Calculated properties

[LDA+U] MnTiBr6 (space group R-3) (remark: another spin order may be lower): net magnetic moment per f.u. = 5.00 Bohr magnetons
[r2SCAN+rVV10] InHf3S6 (space group P-31m): net magnetic moment = 0.00 μB/formula unit
[GGA-PBE] Rb2Li3AlS4 (space group C222): net magnetic moment per f.u. = 0.00 Bohr magnetons
[r2SCAN+rVV10] NiPtTe2 (space group R3m): total spin moment per formula unit = 0.00 μB
[GGA-PBEsol] CoPt3Ni3 (space group Imm2) (remark: another spin order may be lower): total magnetic moment = 4.95 μB per formula unit
[WC] Mn4GaAlB4 (space group Cmmm) (remark: another spin order may be lower): net moment per formula unit = 1.10 μB
[LDA] Mn3Sn (space group P4mm): magnetic moment = 0.00 μB per formula unit
[vdW-DF2] Cr2TaMoC4 (space group P2/m) (remark: another spin order may be lower): net moment per formula unit = 3.27 μB
[r²SCAN] ZnMn2Se4 (space group Fd-3m): total magnetic moment = 7.99 μB/formula unit
[r²SCAN] C5N4 (space group R3c): magnetic moment = 0.00 μB/formula unit
[r²SCAN] LuHf2TaO8 (space group P1): net magnetic moment per f.u. = 0.00 Bohr magnetons
[r²SCAN] CoRh6Pt (space group P4/mmm): net magnetic moment = 0.00 μB/formula unit
[r²SCAN] La2Fe2GaGe2Si (space group P1): total magnetic moment = 5.25 μB/formula unit
[r²SCAN] Li2FeH4 (space group I4/mmm): net magnetic moment = 0.00 μB per formula unit
[r2SCAN+rVV10] Hg3Cd4Te6I2 (space group P3m1): net magnetic moment = 0.00 μB per formula unit
[r²SCAN] Ta2PdAl3 (space group P63/mmc): total magnetic moment = 0.00 μB per formula unit